Formula & Space group & Case & Functional & Remark & Result \\
\hline
tetragonal In6 Ir1 & P4/mmm, no. 123 & (110) in-plane biaxial strain of +3% & DFT (r2SCAN) & - & electronic DOS in a window of about ±0.2 eV centered on the Fermi energy 0.451 states/eV per atom; mean in-plane stress (negative in compression) 2.009 GPa \\
GeSn & Pmma & on the lattice of SiSn & MS0 & - & electronic DOS in a window of about ±0.2 eV centered on the Fermi energy 0.057 states/eV per atom \\
VNi & P21/m & - & r2SCAN+rVV10 & - & electronic DOS in a window of about ±0.2 eV centered on the Fermi energy 1.155 states/eV per atom; average electron speed at the Fermi level 2.595 10⁵ m/s \\
tetragonal Fe1 Mn3 Si4 Y2 & P$\bar{4}$m2, no. 115 & applied [001]–[110] shear of +3% & DFT (r2SCAN) & - & electronic DOS in a window of about ±0.2 eV centered on the Fermi energy 0.526 states/eV per atom; spin polarization near the Fermi level -29.78 %; max. atomic spin moment m$_s$ 2.466 Bohr magnetons \\
TaAlRu3 & Cmcm & - & LDA (VWN) & - & electronic DOS in a window of about ±0.2 eV centered on the Fermi energy 0.662 states/eV per atom \\
orthorhombic As2 Cr1 Ti1 & Pmc2$_1$, no. 26 & with the lattice vectors of TiMoAs$_2$ & WC & - & electronic DOS in a window of about ±0.2 eV centered on the Fermi energy 0.657 states/eV per atom \\
tetragonal Mg4 Zn5 Zr1 & P4/mmm, no. 123 & - & DFT (r2SCAN) & doubtful & electronic DOS in a window of about ±0.2 eV centered on the Fermi energy 0.302 states/eV per atom \\
hexagonal Bi1 S2 Ti1 & P$\bar{6}$m2, no. 187 & applied [11$\bar{2}$0]–[0001] shear of +3.6% & DFT (PBEsol) & - & electronic DOS in a window of about ±0.2 eV centered on the Fermi energy 0.660 states/eV per atom; spin polarization near the Fermi level -3.57 %; max. atomic spin moment m$_s$ 0.248 Bohr magnetons; ΔE vs. the undeformed cell 0.509 meV atom⁻¹; τ$_{shear}$ 0.235 GPa \\
monoclinic As2 Ga2 Se3 Te3 & P2/m, no. 10 & - & DFT (r2SCAN) & - & electronic DOS in a window of about ±0.2 eV centered on the Fermi energy 0.343 states/eV per atom \\
orthorhombic Ag1 Cu3 Ru2 & Amm2, no. 38 & uniaxial [001] strain of +3% & rMS-RPBEl & - & electronic DOS in a window of about ±0.2 eV centered on the Fermi energy 1.120 states/eV per atom \\
tetragonal Ge1 Ti2 & I4/mmm, no. 139 & - & rSCAN & - & electronic DOS in a window of about ±0.2 eV centered on the Fermi energy 0.596 states/eV per atom; average electron speed at the Fermi level 2.329 10⁵ m/s \\
orthorhombic Hf2 N4 Ti1 Zr1 & Pmm2, no. 25 & - & DFT (PBEsol) & - & electronic DOS in a window of about ±0.2 eV centered on the Fermi energy 0.346 states/eV per atom; Hill-averaged shear modulus G$_H$ 172.1 GPa; VRH Young's modulus 427.5 GPa; polycrystalline Poisson's ratio ν (Hill average) 0.242; isotropic aggregate V$_P$ 6.984 km s⁻¹; transverse elastic wave velocity in the polycrystal 4.075 km s⁻¹ \\